DFT results

DFT (r2SCAN) predicts that Zr2TiNi3PdAs4 (Pm) has a Zr 4d electron count per atom (filled states) of 3.2, a zirconium 4d band centre (filled states only, Fermi level at zero) of -3.06 eV, a Ti 3d electron count per atom (filled states) of 2.9, a titanium 3d band centre (filled states only, Fermi level at zero) of -2.14 eV, a Ni 3d electron count per atom (filled states) of 8.9 and a nickel 3d band centre (filled states only, Fermi level at zero) of -2.17 eV.
hybrid DFT (HSE06) predicts that cubic CuPF6 (Fm-3m, no. 225) has a calculated band-gap energy of 3.33 eV.